DFT results

Calculations on Ta3Fe7NiPt (space group P3m1) with r2SCAN yield a states at the Fermi level of 1.03 per eV per atom. Calculations on LaSc2Pd (space group P4/mmm) with r2SCAN yield a states at the Fermi level of 0.53 per eV per atom. Calculations on intermetallic La$_4$CoIn (space group C2/m) with r2SCAN yield a states at the Fermi level of 0.85 per eV per atom. With r2SCAN, we obtain for Sr2RuAuN (space group P4/mmm) a states at the Fermi level of 0.32 per eV per atom. With r2SCAN, we obtain for strontium diazenide (space group C2/c) a states at the Fermi level of 0.15 per eV per atom. Calculations on Tl$_2$Sn$_2$Se$_3$ (thallium tin selenide) (space group C2/m) with r2SCAN+rVV10 yield a states at the Fermi level of 0.001 per eV per atom. With r2SCAN+rVV10, we obtain for SnTeSe$_4$ (space group P2/m) a states at the Fermi level of 0.044 per eV per atom. Calculations on intermetallic YMgAgGa (space group F-43m) with r2SCAN yield a states at the Fermi level of 0.32 per eV per atom. Calculations on MoPt3Si4 (space group Pnma) with r2SCAN yield a states at the Fermi level of 0.20 per eV per atom. Calculations on LaMgTe$_2$ (lanthanum magnesium telluride) (space group Amm2) with r2SCAN+rVV10 yield a states at the Fermi level of 0.12 per eV per atom. With r2SCAN, we obtain for Hf$_2$Mo$_4$Ga$_3$C$_3$ (hafnium molybdenum gallium carbide) (space group C2/c) a states at the Fermi level of 0.46 per eV per atom. Calculations on intermetallic BaHg$_2$ (space group P6/mmm) with r2SCAN yield a states at the Fermi level of 0.83 per eV per atom. With r2SCAN, we obtain for CaPtAu3 (space group Cmcm) a states at the Fermi level of 0.35 per eV per atom. With r2SCAN, we obtain for intermetallic NbMoIr$_2$ (space group P4/mmm) a states at the Fermi level of 0.73 per eV per atom. Calculations on intermetallic Pd$_{13}$Sn$_2$ (space group P-1) with r2SCAN yield a states at the Fermi level of 0.76 per eV per atom. With r2SCAN, we obtain for intermetallic Mg$_8$In$_5$Sn (space group I-4) a states at the Fermi level of 0.38 per eV per atom.